DFT results

MACE-MPA-0+D3(BJ) (machine-learned potential) gives C18H8N4O2 (space group #14) (at 2 gigapascals) (remark: without LO-TO splitting) a top optical phonon of 3225 cm-1.
DFT (PBEsol) gives Zr6IrBiSb (space group #189) an energy of formation of -0.64 eV/atom.